Calculated properties

Formula & Space group & System & Method & Remark & Result \\
\hline
orthorhombic Am$_2$LiFrO$_4$ & Cmcm, No. 63 & - & r²SCAN & - & Am magnetic moment 5.38 μ_B \\
pyrite-type MgO$_2$ & - & - & GGA-PBEsol & - & wavenumber of the lowest-lying optical phonon at the Brillouin zone centre (negative if imaginary) 217.3 1/cm; ⟨ε$_∞$⟩ 3.020; direction-averaged n(0) 1.738; birefringence Δn (n$_e$ − n$_o$) 0.000 \\
cubic PdRhTiMg & F$\bar{4}$3m, No. 216 & - & r²SCAN & elastically unstable & C11 139 GPa; C12 166 GPa; C44 64.9 GPa \\
Tb2PbTe & R-3m & - & r²SCAN & - & G-modulus 34 GPa; Young's modulus E 84 GPa \\
tetragonal HfBa$_2$O$_4$ & I4/mmm, No. 139 & manganese substituting for hafnium & r²SCAN with HSE06 band edges & further charges may be stable & number of unpaired electrons (q = 0) 3; number of unpaired electrons (q = -1) 4; number of unpaired electrons (q = -2) 5 \\
orthorhombic CoSbTe & Pmn2$_1$, No. 31 & - & r²SCAN & - & intrinsic resistivity at 300 K 27.0 μΩ·cm \\
FrNaSe & P4/nmm & - & r²SCAN & - & volume 34.9 Å³ per atom \\
Rb5Ni2O4 & P-1 & - & r²SCAN & - & magnetisation μ$_{0M}$ 0.14 T \\
monoclinic FeUH$_6$ & C2/m, No. 12 & - & r²SCAN & - & volume 7.3 Å³ per atom \\
bilayer with PtTeSe on top of WS$_2$ & - & - & HSE06 with r²SCAN's spin-orbit shift & - & computed E$_g$(WS$_2$) 2.044 eV; computed E$_g$(PtTeSe) 1.131 eV \\
C6H4N2O4 & P21/c & at 3 GPa & rVV10 & doubtful & harmonic mean of the directional hole effective masses 2.336 m_e \\
cubic Ru$_4$Sc$_{11}$ & Fm$\bar{3}$m, No. 225 & - & r²SCAN & - & plasma frequency 1.62 eV; rms Fermi velocity ⟨v_F²⟩^(1/2) 2.29 ×10⁵ m/s; product of electrical resistivity ρ and carrier mean free path λ 46.8 ×10⁻¹⁶ Ω m² \\